crystalline CuTc on amorphous ZrO2 with 2 O/nm² between them was studied in r2SCAN with HSE06 band edges (remark: a learned potential made the glass; doubtful), where its barrier height ΦBp equals 3.318 eV.

Within r2SCAN+rVV10 with HSE06 band edges, a Fm-3m SrS(100)/Fm-3m ZrO2(111) junction is found to have a valence band offset of SrS with respect to ZrO2 of 1.69 eV and a conduction band offset of SrS with respect to ZrO2 of 0.109 eV.

Mo3Ni11C2 (Cmmm) was studied in DFT (r2SCAN), where its net spin moment equals 0.00 μB/atom.

Within DFT (r2SCAN), the Ag-Co-Al compound Ag2CoAl3 (P3m1, No. 156) is found to have an atomic volume of 15.3 Å3/atom.

Within r2SCAN+U, Ba6Co6O16F (Cm, No. 8) is found to have a mh* along b of 13 mₑ and a hole mass along the a-axis of 37 mₑ.

the Mn-Fe-Al compound Mn2Fe3Al4 (P1, No. 1) was studied in DFT (r2SCAN), where its largest site-resolved magnetic moment equals 3.53 μ_B, its magnetic polarization J equals 0.00 T, its absolute DOS spin polarization at EF equals 0.00 % and its E(lowest non-FM order) − E(FM) equals -19 meV per magnetic atom.

Ga vacancy in Ca3Ga2P4 (C2/c) (in the growth that favours it most) was studied in r2SCAN with HSE06 band edges (remark: further charges may be stable), where its E_f(q = +3, EF = E_VBM) equals 2.15 eV, its E_f(q = +2, EF = E_VBM) equals 2.21 eV, its E_f(q = +1, EF = E_VBM) equals 1.92 eV, its E_f(q = -1, EF = E_VBM) equals 2.66 eV, its E_f(q = -2, EF = E_VBM) equals 3.47 eV and its E_f(q = -3, EF = E_VBM) equals 4.08 eV.

Within DFT (r2SCAN), Cu3TaTeSe3 (R3m, No. 160) (600 K) is found to have a median mean free path of heat-carrying phonons of 49 nm, a v_median of heat-carrying phonons of 1.8 km/s and a median relaxation time of heat-carrying phonons of 26 ps.

Within DFT (r2SCAN), the Y-Mg-In compound Y4Mg5In (C2/m, No. 12) is found to have a density of states at the Fermi level of 0.61 per eV per atom.

Within DFT (r2SCAN), the Ca-Pd-Cu compound Ca2PdCu2 (Immm, No. 71) is found to have a G-modulus of 24.2 GPa, an elastic modulus (E) of 64.6 GPa, a Poisson's ratio σ of 0.33, a volumetric mass density of 5.20 g/cm³, an inverse volume compressibility of 62.1 GPa and an A^U of 1.5.

ErHg3 (P63/mmc) was studied in DFT (r2SCAN), where its imaginary part of the interband dielectric function at 0.5 eV equals 107, its imaginary part of the interband dielectric function at 0.75 eV equals 62, its imaginary part of the interband dielectric function at 1 eV equals 48, its imaginary part of the interband dielectric function at 1.25 eV equals 35, its imaginary part of the interband dielectric function at 1.5 eV equals 27 and its imaginary part of the interband dielectric function at 2 eV equals 13.

Within hybrid DFT (HSE06), the Mg-Ga-Al compound MgGaAl (F-43m, No. 216) is found to have a calculated electronic band gap of 0.00 eV.

the copper mercury titanium telluride Cu2HgTiTe4 (P-42m, No. 111) (temperature: 900, bands: hse06, carriers: electrons, doping: 19) was studied in AMSET without the carriers' screening of phonons (r2SCAN's bands fitted to HSE06's, with spin-orbit coupling), where its S (AMSET, ne = 10¹⁹ cm⁻³, T = 900 K) equals -367 μV/K, its AMSET-calculated power factor (PF) at 900 K, maximised over electron concentration equals 10.8 μW/(cm K²), its n-type PF_max at 900 K (AMSET, best axis) equals 14.3 μW/(cm K²), its AMSET n-type PF_best/PF_worst at 900 K and the optimal doping for the best axis equals 3.7 and its zT_max (n-type, 900 K, assumed κ_lat) equals 0.66.

Within HSE06 + SOC, n-type conduction in zirconium tungsten nitride Zr3WN6 (Cmc21, No. 36) is found to have a Seebeck coefficient (1e+18 cm⁻³ doping, 600 K) of -659 μV/K, a Seebeck coefficient (1e+19 cm⁻³ doping, 600 K) of -462 μV/K, a Seebeck coefficient (1e+20 cm⁻³ doping, 600 K) of -269 μV/K and a Seebeck coefficient (1e+21 cm⁻³ doping, 600 K) of -109 μV/K.

Within Boltzmann equation in r2SCAN+rVV10, vanadium(V) oxide (C2/m, No. 12) is found to have a r2SCAN BTE coherent share of κ_lat at room temperature of 4.00 %, a lattice thermal conductivity anisotropy ratio κ_max/κ_min at room temperature (BTE, r2SCAN) of 2.98, a r2SCAN BTE phonon thermal conductivity κph in the direction of poorest heat conduction at room temperature of 3.94 W m-1 K-1, a mean fractional phonon linewidth at room temperature from r²SCAN Boltzmann transport calculations of 2.50 % and a κl,avg (300 K, phonon BTE, r2SCAN) of 7.46 W m-1 K-1. Measurements on V2O5 (Pmmn) find a thermal conductivity of 4.4 W/(m K) (298 K).

the Cr-Co-Rh-Ga compound CrCoRh4Ga2 (P4/mmm, No. 123) was studied in DFT (r2SCAN), where its electric field gradient (EFG) Vzz at chromium nuclei equals 1.04 ×10²¹ V/m², its asymmetry parameter η of the Cr EFG tensor equals 0.00, its modulus of the chromium nuclear quadrupole coupling e²Qq/h equals 3.77 MHz, its highest nuclear quadrupole resonance frequency of chromium equals 1.88 MHz, its electric field gradient (EFG) Vzz at cobalt nuclei equals -0.01 ×10²¹ V/m² and its electric field gradient (EFG) Vzz at rhodium nuclei equals 2.80 ×10²¹ V/m².

Within DFT (r2SCAN), the ytterbium silver silicide YbAgSi (P-62m, No. 189) is found to have a real part ε1 of the complex permittivity for 633 nm light of 6.0 and an ε″(633 nm) of 13.

Within DFT-PBEsol, CdZn3Te3S (Amm2, No. 38) is found to have an effective mass of electrons of 0.10 mₑ.

the Hf-Ta compound HfTa2 (P63/mmc, No. 194) was studied in DFT (r2SCAN), where its G-modulus equals 30.9 GPa, its elastic modulus (E) equals 87.3 GPa, its Poisson's ratio σ equals 0.41, its volumetric mass density equals 15.2 g/cm³, its inverse volume compressibility equals 163 GPa and its A^U equals 0.38.

Within r2SCAN+rVV10, the scandium indium telluride ScInTe2 (R-3m, No. 166) is found to have an atomic volume of 30.2 Å3/atom.

Within r2SCAN+rVV10, AgCd2GaSe2S2 (Pm, No. 6) is found to have an Ag 4d electron count per atom (filled states) of 9.8, a mean energy of the filled silver 4d states measured from the Fermi level of -3.52 eV, a Cd 4d electron count per atom (filled states) of 10, a mean energy of the filled cadmium 4d states measured from the Fermi level of -8.97 eV, a Ga 4s electron count per atom (filled states) of 1.0 and a mean energy of the filled gallium 4s states measured from the Fermi level of -8.49 eV.

Within SevenNet-l3i5 (machine-learned potential), CuAl3As2Te2 (P-4m2, No. 115) (lattice fixed to that of CuGa3As2Te2) (remark: without LO-TO splitting) is found to have a highest optical phonon frequency at Γ of 348 1/cm.

the hafnium cobalt silicide Hf4Co7Si6 (Im-3m, No. 229) was studied in DFT (r2SCAN), where its total ms (with SOC) equals 0.77 μB per formula unit.

Mn2Te2Se (R-3m, No. 166) was studied in r2SCAN+rVV10, where its magnetic polarization J equals 0.77 T and its spin polarization P at the Fermi energy equals 99 %.